According to rVV10, beta-KrF2 [P42/mnm] has a lowest ω_opt(Γ) (< 0 if imaginary) of 43.09 1/cm.

According to PET-OMat-S (machine-learned potential), In₅N₄P [#160] (-2.25% uniaxial strain along [0001], other dimensions held) has a lowest ω_opt(Γ) (< 0 if imaginary) of 36.25 1/cm.

According to PET-OMAD-S (machine-learned potential), RbCsMgBrCl₃ [#107] has a lowest ω_opt(Γ) (< 0 if imaginary) of 46.41 1/cm.

At the PET-OMAD-S (machine-learned potential) level, Cu₃SbS₄ [#215] shows a lowest ω_opt(Γ) (< 0 if imaginary) of 65.67 1/cm.

According to MACE-MPA-0+D3(BJ) (machine-learned potential), LaPtI [#164] (+1.5% biaxial strain in the (0001) plane) has a lowest ω_opt(Γ) (< 0 if imaginary) of 35.55 1/cm.

According to PET-OMat-S (machine-learned potential), NbOsP [F-43m] has a lowest ω_opt(Γ) (< 0 if imaginary) of 228.9 1/cm.

At the HSE06 level, Pd2Pb3 [P63/mmc] shows a lowest ω_opt(Γ) (< 0 if imaginary) of 31.63 1/cm.

According to PET-OMat-S (machine-learned potential), Ba₂Ga₃Si [#191] has a lowest ω_opt(Γ) (< 0 if imaginary) of 62.11 1/cm.

At the HSE06 level, ZrNi₅ [#65] (+1.6% uniaxial strain along [010]) shows a lowest ω_opt(Γ) (< 0 if imaginary) of 135.0 1/cm.

At the r2SCAN level, rock-salt HfC [#225] (+2% biaxial strain in the (111) plane) shows a lowest ω_opt(Γ) (< 0 if imaginary) of 379.9 1/cm.

At the PET-MAD-S 1.6 (machine-learned potential) level, WMo₂Al₈ [#12] shows a lowest ω_opt(Γ) (< 0 if imaginary) of 118.4 1/cm.

According to PET-OMAD-S (machine-learned potential), Sn3N4 [R-3m] has a lowest ω_opt(Γ) (< 0 if imaginary) of -73.35 1/cm.